DFT results

When AgIn3La2Pt2Y (Amm2, orthorhombic) is calculated with DFT (r2SCAN), the DOS at the Fermi level (SOC included) is 0.46 per eV per atom.
We ran DFT (r2SCAN) on Mg5Rh6Te (Cmmm, orthorhombic) and found that its lightness (L*) is 79, its CIE a* is 1, its yellowness (b*) is 2 and its C* value in CIELAB color space is 2.
When EuMgPb2 (P4/mmm, tetragonal) is calculated with DFT (r2SCAN), the net magnetization is 0.00 μB/atom.
We ran r2SCAN+U on K2NpI4Cl2 (C2/m) and found that its energy above the convex hull is 52 meV/atom and its density is 4.06 g/cm^3.